Computed values

Crystal	Space group	Method	Remark	Result
Ba₂FeS₃	Pnma, orthorhombic	r2SCAN+rVV10	-	Vzz at the Fe nucleus -12.5 ×10²¹ V/m²; electric field gradient asymmetry η at the iron nucleus 0.18
amorphous arsenic-selenium-sulfur (45 at.% As, 38 at.% Se and 17 at.% S)	-	r2SCAN	a learned potential made the glass	static dielectric constant ε0 11.449
a-Hf₂₉.₄Al₄.₈O₆₅.₉	-	r2SCAN	a learned potential made the glass	static dielectric constant ε0 17.547
RbGa₃(SeO₃)₂F₆	P6₃mc, hexagonal	r2SCAN	-	stiffness matrix element C11 124 GPa; stiffness matrix element C12 33.5 GPa; stiffness matrix element C13 14.6 GPa; stiffness matrix element C33 41.6 GPa; stiffness matrix element C44 14.1 GPa